First-principles data

Crystal, Space group, Theory, Result
CaPd2Ge2, "I4/mmm, no. 139", DFT (r2SCAN), ρ_calc 7.05 g cm⁻³; E_compound − E_competing phases -29 meV per atom; atomization energy per atom 4.34 eV per atom; D(EF) 0.50 per eV per atom
NbRe2, "P-3m1, no. 164", DFT (r2SCAN), V/N 15.7 Å³ per atom
RaPbO3, "Pm-3m, no. 221", r2SCAN with spin-orbit coupling, "signed inversion gap at the r2SCAN level (positive if normal, negative if inverted) -1.29 eV"
Na4CuAuSb2, "C2/m, no. 12", "r2SCAN+rVV10, averaged at 300 K", average effective mass of holes 0.42 m₀